DFT results

Calculations on thenardite-type Ag2SO4 with r2SCAN yield a density of 5.41 g/cm³ and a cohesive energy of 3.85 eV/atom. In experiments on it, the density is 5.45 g/cm³ (orthorhombic).
Calculations on Pb2OS in P4/nmm with r2SCAN with spin-orbit coupling yield a spin splitting at the valence edge in r2SCAN of 0.000 meV, a Rashba coefficient of the valence edge in r2SCAN of 0.00 eV Å, a spin splitting at the conduction edge in r2SCAN of 0.000 meV, a Rashba coefficient of the conduction edge in r2SCAN of 0.00 eV Å and a valley splitting of the valence edge in r2SCAN of 0.000 meV.
Calculations on BeZnGe2N4 in Pmn21 with r2SCAN+rVV10 yield a volume of 10.1 Å³ per atom.
Calculations on MgCdSSe in P3m1 with GLLB-SC yield an electron effective mass of 0.22 electron masses.
Calculations on BeSiO3 in R-3 with HSE06 yield a calculated least direct gap of 8.31 eV.
With r2SCAN, we obtain for RhCaAsF in P4/nmm a lowest plasma frequency of any direction of 0.24 eV, a highest plasma frequency of any direction of 3.94 eV, a root-mean-square Fermi velocity of 3.87 10⁵ m/s, a resistivity times mean free path of 20.5 10⁻¹⁶ Ω m², a resistivity times mean free path, along the best axis of 13.7 10⁻¹⁶ Ω m² and a spin polarisation of the current, negative for the minority spin of 0.0 %.
With r2SCAN, we obtain for NiGdBC in P4/nmm (remark: the magnetic order is undecided) a largest atomic moment of 6.92 μB, a magnetisation of 1.67 T, a size of the spin polarisation at Fermi level of 29 % and a lead of parallel spins over the best other order of 1 meV per magnetic atom.
Calculations on Ti2Ag3F14 in C2/m with r2SCAN+U yield a density of 3.24 g/cm³ and an energy above competing phases of 34 meV/atom.
Calculations on WBi2O6 in Aea2 with r2SCAN yield an electronic permittivity of 5.67, a lowest optical vibration at Γ of -34 cm⁻¹ and a highest vibration at Γ, with the longitudinal shift of 990 cm⁻¹.
With r2SCAN's bands fitted to HSE06's (with spin-orbit coupling), we obtain for Al4Ga2O9 in P-3c1 (temperature: 300, bands: hse06, carriers: holes, doping: 19) a band gap of the bands used, in HSE06 with spin-orbit coupling of 6.57 eV.
With r2SCAN, for the best-conducting or the mean polarisation, we obtain for L10 GaTi (remark: above a zero of ε1 at 1.23 eV that is too damped to count) an energy of the lowest plasmon for the best-conducting or the mean polarisation of 15.91 eV.
With r2SCAN, we obtain for ThNiC in P42/mmc a density of 10.05 g/cm³, a cohesive energy of 6.46 eV/atom and a states at Fermi level of 0.679 per eV per atom.
Calculations on diamond cubic Sn (-0.5% biaxial strain in the (001) plane) with PBE yield a calculated band gap of 0.00 eV. Experiment gives unstrained Sn (α, Fd-3m) a band gap of 0.0 eV (300 K).
With r2SCAN+rVV10, we obtain for SnF4 in P4/mbm a magnetic moment of 0.00 μB per atom.
With HSE06, we obtain for Bi2Mg2Sr in P-3m1 a calculated band gap of 1.07 eV.
With r2SCAN, we obtain for an InGdN2(11-20) slab in R-3m (3.5 Å film) a calculated band gap of 0.49 eV.
Calculations on Sc3Cu2CsTe6 in C2/m with HSE06 yield a calculated least direct gap of 1.12 eV.
Calculations on Cd2AuRh in Fm-3m with r2SCAN yield a density of 12.56 g/cm³, a cohesive energy of 2.91 eV/atom and a states at Fermi level of 0.50 per eV per atom.
With PBEsol, we obtain for ordered AlAs0.5Sb0.5 in P-4m2 (+1.5% biaxial strain in the (001) plane) a hole mass (harmonic mean over directions) of 0.171 m_e, a shear modulus (Hill average) of 33.23 GPa, a Young's modulus (Hill average) of 83.65 GPa, an elastic constant C11 of 107.0 GPa and an elastic constant C12 of 24.15 GPa.
With PBEsol, we obtain for zincblende AlP (+2% uniaxial strain along [111]) (remark: doubtful) a lattice thermal conductivity along the c axis at 300 K of 80.46 W/(m K). Experimentally, unstrained AlP (F-43m) has a thermal conductivity of 90 W/(m K) (300 K).
Calculations on a freestanding sheet of AgBP2S6 in C2 (3 layers) with rVV10 yield a cleavage energy of 0.31 J/m².
With PBEsol, we obtain for OsRe3ScSi2 in Amm2 a density of 13.25 g/cm³ and a states at Fermi level of 0.51 per eV per atom.
Calculations on Os4EuB4 in P42/n with r2SCAN yield a largest atomic moment of 6.55 μB, a magnetisation of 0.59 T, a size of the spin polarisation at Fermi level of 1 % and a lead of parallel spins over the best other order of 5 meV per magnetic atom.
With r2SCAN+rVV10, we obtain for BiRbP2S6 in P21 a density of 3.66 g/cm³ and a cohesive energy of 3.53 eV/atom.